First-principles data

crystal & symmetry & theory & result \\
\hline
Tl3VCl6 & P21/c & r2SCAN+U+rVV10 & E$_f$ -1.30 eV/atom \\
tetragonal Zr$_2$Pt$_9$Zn & P4/mmm, No. 123 & r²SCAN & N(E$_F$) including spin-orbit coupling 0.57 per eV per atom; cohesive energy with SOC 5.78 eV/atom \\